Simulation summary

GGA-PBEsol run on Cu2SiSe2S (space group Cmc21, orthorhombic) finished: unit cell volume = 459.2 Å³, number of formula units Z = 4, volume per atom = 19.13 Å³
GGA-PBEsol run on PbCl2-type barium chloride finished: unit cell volume (12 atoms) = 340.2 Å³
PET-OMAD-S (machine-learned potential) run on ZrHgSe2 (space group R-3m) finished: unit cell volume (hexagonal axes, 12 atoms) = 305.5 Å³
rVV10 run on NbTi2Mo2S10 (space group Cm, monoclinic) finished: unit cell volume = 572.1 Å³, number of formula units Z = 2, volume per atom = 19.07 Å³
GGA-PBEsol run on CsLiZnTe2 (space group I-4m2, tetragonal) finished: unit cell volume (Z = 2) = 301.8 Å³
GGA-PBE run on CuInSSe (space group Cc, monoclinic) finished: unit cell volume = 377.3 Å³, number of atoms in the cell = 16, volume per atom = 23.58 Å³
r2SCAN meta-GGA run on dinickel boride (space group Fm-3m, cubic) finished: unit cell volume = 111.7 Å³, number of atoms in the cell = 12
HSE06 hybrid DFT run on Ca4CdS5 (space group R3m, rhombohedral) finished: unit cell volume (hexagonal axes, Z = 3) = 899.1 Å³, volume per atom = 29.97 Å³
PET-MAD-S 1.6 (machine-learned potential) run on Na2NiO2 (space group Immm, orthorhombic) finished: unit cell volume (Z = 2) = 121.8 Å³
HSE06 hybrid DFT run on Cs3SbTe3 (space group R3m, rhombohedral) finished: unit cell volume (hexagonal axes, 21 atoms) = 1035 Å³
r²SCAN+rVV10 run on Tl2ReCl6 (space group Fm-3m, cubic) finished: unit cell volume (36 atoms) = 924.1 Å³, volume per atom = 25.67 Å³
PBEsol+D3(BJ) run on InSeO3F (space group P21/m, monoclinic) finished: unit cell volume (Z = 2) = 174.3 Å³
r2SCAN meta-GGA run on Ba2CoPO6 (space group Fm-3m) finished: unit cell volume (40 atoms) = 469.0 Å³
r²SCAN+D4 run on Li2CuBi (space group F-43m) finished: unit cell volume = 267.9 Å³, number of formula units Z = 4
r2SCAN meta-GGA run on Ca5Ga3 (space group I4/mcm, tetragonal) finished: unit cell volume = 932.5 Å³, number of atoms in the cell = 32, volume per atom = 29.14 Å³
GGA-PBEsol run on Na2Li2HfO4 (space group P-1, triclinic) (remark: doubtful: it relaxed to a cell whose proportions differ from the given one's by over 8%) finished: unit cell volume = 106.8 Å³, number of atoms in the cell = 9, volume per atom = 11.87 Å³
r2SCAN meta-GGA run on ScNbZn17 (space group R3m, rhombohedral) finished: unit cell volume (hexagonal axes, Z = 3) = 830.5 Å³
GGA-PBE run on Zn3SeTe2 (space group P-3m1) finished: unit cell volume = 136.3 Å³, number of formula units Z = 1, volume per atom = 22.71 Å³
GGA-PBEsol run on potassium hexafluorobismuthate (space group R-3, rhombohedral) finished: unit cell volume (hexagonal axes) = 390.0 Å³, number of atoms in the cell = 24
DFT-LDA run on V3NbCo2 (space group P4/mmm, tetragonal) (remark: doubtful) finished: unit cell volume = 74.27 Å³, number of atoms in the cell = 6, volume per atom = 12.38 Å³
r2SCAN meta-GGA run on InMoO3 (space group P21/c, monoclinic) finished: unit cell volume = 1099 Å³, number of atoms in the cell = 80
HSE06 hybrid DFT run on InAl4PSb4 (space group I-4, tetragonal) finished: unit cell volume (20 atoms) = 563.5 Å³
DFT-LDA run on TaNbP2 (space group P4/mmm, tetragonal) finished: unit cell volume = 62.37 Å³, number of formula units Z = 1
HSE06 hybrid DFT run on SrAg4P2 (space group R-3m) finished: unit cell volume (hexagonal axes) = 420.0 Å³, number of atoms in the cell = 21, volume per atom = 20.00 Å³
r²SCAN+rVV10 run on KSc24Te27 (space group C2/m) finished: unit cell volume = 2762 Å³, number of atoms in the cell = 104
DFT-LDA run on GaAl2BAs4 (space group P3m1, trigonal) finished: unit cell volume (Z = 1) = 160.7 Å³
PBE0 run on B2 potassium hydride finished: unit cell volume = 38.98 Å³, number of atoms in the cell = 2, volume per atom = 19.49 Å³
GGA-PBE run on TiTa (space group P4/mmm, tetragonal) finished: unit cell volume (2 atoms) = 35.89 Å³
r²SCAN+rVV10 run on BaCaIrGa (space group R3m, rhombohedral) finished: unit cell volume (hexagonal axes, Z = 3) = 383.5 Å³, volume per atom = 31.96 Å³
GGA-PBEsol run on Zr2InN (space group R-3m, rhombohedral) finished: unit cell volume (hexagonal axes) = 204.5 Å³, number of atoms in the cell = 12, volume per atom = 17.04 Å³
GGA-PBE run on α-MnAs (space group P63/mmc) finished: unit cell volume = 63.51 Å³, number of formula units Z = 2
DFT-LDA run on InNbS4 (space group P2/c, monoclinic) finished: unit cell volume = 244.4 Å³, number of atoms in the cell = 12